Simulation summary

## Be2SnSiAs4 (I-4, #82), Pb on the Be site
the study of a defect (r²SCAN, against HSE06's band edges) results
formation energy of the defect with the Fermi level at mid-gap, under growth conditions that favour it: 1.84 eV
E_form (lowest-energy defect site, midgap EF, growth conditions favouring the defect): 1.84 eV